We ran WC on EuIr2 (Fd-3m) and found that its total magnetic moment is 6.28 μB/formula unit.
We ran HSE12 on RuNi2Pt2Pd (I-4m2) (remark: another spin order may be lower) and found that its magnetic moment is 5.42 μB/formula unit.
When MnNi6Zn (Fm-3m) is calculated with r²SCAN, the total spin moment per formula unit is 6.51 μB.
We ran r²SCAN on rock-salt AgF (Fm-3m) and found that its magnetic moment per formula unit is 0.00 μB.
When PdAsP (Cc) is calculated with r²SCAN, the net moment is 0.00 μB/formula unit.
When cobalt(II) iodide (I-4) is calculated with r2SCAN+U, the net magnetic moment is 0.00 μB/formula unit.
We ran r²SCAN on Fe2ZnGa5 (Pnnm) (remark: the magnetic order is undecided) and found that its magnetic moment is 1.00 μB per formula unit.
We ran GGA-PBE on Tm2Ni8Be9 (R-3m) (remark: 4f moments left out) and found that its total spin moment per formula unit is 0.00 μB.
We ran r²SCAN on ThGeH (Cmcm) and found that its net magnetisation is 0.00 μB per formula unit.
We ran r2SCAN+rVV10 on RbYSe2 (R-3m) and found that its net moment is 0.00 μB/formula unit.
We ran r²SCAN on Fe7B3 (P6_3mc) and found that its total magnetic moment is 16.14 μB/formula unit.
When NbNiPt (Pma2) is calculated with PBEsol+SOC, the total magnetic moment is 0.27 μB/formula unit.
We ran r²SCAN on C15 ScCo2 and found that its total magnetization per formula unit is 2.10 Bohr magnetons.
We ran r²SCAN on CrCoAl12 (Amm2) and found that its magnetic moment is 0.00 μB per formula unit.
When Ti3Pt (Pm-3n) is calculated with r2SCAN+rVV10 (remark: the magnetic order is undecided), the magnetic moment is 0.47 μB/formula unit.
We ran r2SCAN+rVV10 on KAg2VS4 (Pma2) and found that its net moment is 0.00 μB/formula unit.
When Pb3TiO5 (P21) is calculated with r²SCAN, the total magnetic moment is 0.00 μB per formula unit.
We ran GGA-PBE on InFe3O6 (R3) (remark: another spin order may be lower) and found that its total spin moment is 5.0 μB per formula unit.
We ran r2SCAN+rVV10 on YPtBr (P4/nmm) and found that its total spin moment per formula unit is 0.00 μB.
We ran r²SCAN on calcium iridate (P6_322) and found that its magnetic moment per formula unit is 0.49 μB.
We ran r²SCAN on WTc3N4Cl8 (C2) (remark: the magnetic order is undecided) and found that its magnetic moment per formula unit is 1.00 μB.
We ran HSE on Zr4HfCrN6 (C2/m) (remark: another spin order may be lower) and found that its total spin moment is 1.78 μB per formula unit.
When Sc3SiC (P4/mbm) is calculated with r²SCAN, the total magnetic moment is 0.00 μB/formula unit.
When NaDyPd6O8 (Pm-3) is calculated with GGA-PBEsol (remark: other calculations of this phase find no net moment), the net magnetic moment is 4.93 μB/formula unit.
We ran HSE on silver tellurite (P2_1/c) and found that its total spin moment is 0.00 μB/formula unit.
When Ca4FeO5 (Cm) is calculated with r2SCAN+U, the magnetic moment is 0.00 μB/formula unit.
We ran r²SCAN on Ti2FeCoSb2 (R3m) and found that its total spin moment is 0.99 μB per formula unit.
When RuOF (P3m1) is calculated with r2SCAN-L (remark: another spin order may be lower), the total magnetic moment is 0.99 μB per formula unit.
When Hf3FeCo2Pt6 (C2/m) is calculated with HSE (remark: another spin order may be lower), the net magnetic moment is 5.69 μB/formula unit.
When Na2Zn2Si2O7 (Ama2) is calculated with r2SCAN+rVV10, the total spin moment is 0.00 μB per formula unit.
We ran rev-vdW-DF2 on CaGaSn (P6_3/mmc) and found that its net magnetic moment is 0.00 μB/formula unit.
We ran GGA-PBEsol on Mn2Co5Pt3 (P3m1) (remark: doubtful; another spin order may be lower) and found that its total magnetic moment is 2.22 μB per formula unit.